DFT results

We ran r2SCAN on Au2Pd3V [Cmmm] and found that its volume of the conventional unit cell (24 atoms) is 374.4 Å³.
We ran PET-OMat-S (machine-learned potential) on Zr2NiPtGe2 [P-4m2] and found that its volume of the conventional unit cell (18 atoms) is 332.6 Å³.
We ran r2SCAN on Li2LaAg2 [I4/mmm] and found that its unit-cell volume is 216.3 Å³ and its number of formula units Z is 2.
We ran PET-OMat-S (machine-learned potential) on Pd6TaSc [Amm2] and found that its cell volume V is 756.5 Å³, its number of formula units Z is 6 and its volume per atom is 15.76 Å³.
When AlCo2Si [Immm] is calculated with HSE12s (remark: doubtful), the unit-cell volume is 87.51 Å³, the number of formula units Z is 2 and the volume per atom is 10.94 Å³.
We ran MS2 on Ti2In [P63/mmc] and found that its cell volume V is 108.8 Å³ and its number of atoms in the cell is 6.
We ran r2SCAN on Pd4FeTi [Cmmm] and found that its volume of the conventional unit cell (12 atoms) is 174.7 Å³.
When Zr3Y2Si3 [Cmcm] is calculated with r2SCAN, the conventional cell volume (32 atoms) is 677.1 Å³ and the volume per atom is 21.16 Å³.